Computed values

Formula & Symmetry & Theory & Result \\
\hline
MgPd$_{7}$Si$_{2}$ (magnesium palladium silicide) & I4/mmm, No. 139 & r2SCAN & interband ε2 (3 eV) 10; interband ε2 (5 eV) 5.5 \\
EuCu$_{2}$Ge$_{2}$ (europium copper germanide) & I4/mmm, No. 139 & r2SCAN & interband ε2 (0.5 eV) 95; interband ε2 (0.75 eV) 49; interband ε2 (1 eV) 20; interband ε2 (1.25 eV) 11; interband ε2 (1.5 eV) 9.0; interband ε2 (2 eV) 14 \\
Ag-Zn-Al compound Ag$_{4}$ZnAl$_{7}$ & P$\bar{3}$m1, No. 164 & r2SCAN & interband ε2 (0.5 eV) 185; interband ε2 (0.75 eV) 122; interband ε2 (1 eV) 59; interband ε2 (1.25 eV) 42; interband ε2 (1.5 eV) 35; interband ε2 (2 eV) 22 \\
Ga-Sn compound Ga$_{2}$Sn & I4/mmm, No. 139 & r2SCAN & interband ε2 (3 eV) 5.6; interband ε2 (5 eV) 1.2 \\
Mo-Ni-Ga compound MoNi$_{6}$Ga & P4/mmm, No. 123 & r2SCAN & interband ε2 (0.5 eV) 48; interband ε2 (0.75 eV) 68; interband ε2 (1 eV) 55; interband ε2 (1.25 eV) 55; interband ε2 (1.5 eV) 63; interband ε2 (2 eV) 34 \\
Nb-Au-Sn compound Nb$_{2}$AuSn & I4/mmm, No. 139 & r2SCAN & interband ε2 (3 eV) 16; interband ε2 (5 eV) 14 \\
Ti-Al compound TiAl & Cmcm, No. 63 & r2SCAN & interband ε2 (3 eV) 13; interband ε2 (5 eV) 9.2 \\
ZrPtAuZn & F-43m & r2SCAN & interband ε2 (0.5 eV) 98; interband ε2 (0.75 eV) 55; interband ε2 (1 eV) 26; interband ε2 (1.25 eV) 15; interband ε2 (1.5 eV) 10; interband ε2 (2 eV) 8.0 \\
Y8Bi3AsTe4 & R-3m & r²SCAN+rVV10 & interband ε2 (0.5 eV) 12; interband ε2 (0.75 eV) 7.6; interband ε2 (1 eV) 3.8; interband ε2 (1.25 eV) 2.7; interband ε2 (1.5 eV) 3.6; interband ε2 (2 eV) 5.5 \\
Ni4In2N & I4/mmm & r2SCAN & interband ε2 (3 eV) 16; interband ε2 (5 eV) 7.5 \\
TiPdPtZn & F-43m & r2SCAN & interband ε2 (0.5 eV) 93; interband ε2 (0.75 eV) 87; interband ε2 (1 eV) 23; interband ε2 (1.25 eV) 21; interband ε2 (1.5 eV) 18; interband ε2 (2 eV) 12 \\
Hf$_{2}$ZrSi (hafnium zirconium silicide) & Cmcm, No. 63 & r2SCAN & interband ε2 (3 eV) 13; interband ε2 (5 eV) 9.2 \\
SrIr2Al10 & Cmcm & r2SCAN & interband ε2 (3 eV) 19; interband ε2 (5 eV) 8.9 \\
Li-Pd-Ga compound LiPdGa & P$\bar{3}$m1, No. 164 & r2SCAN & interband ε2 (0.5 eV) 17; interband ε2 (0.75 eV) 16; interband ε2 (1 eV) 18; interband ε2 (1.25 eV) 16; interband ε2 (1.5 eV) 17; interband ε2 (2 eV) 8.7 \\
Sr-Pt-Ga compound Sr$_{2}$PtGa$_{3}$ & P6$_{3}$/mmc, No. 194 & r2SCAN & interband ε2 (3 eV) 13; interband ε2 (5 eV) 5.9 \\
Y-Rh-In compound Y$_{2}$Rh$_{4}$In$_{3}$ & Cmce, No. 64 & r2SCAN & interband ε2 (3 eV) 12; interband ε2 (5 eV) 6.7 \\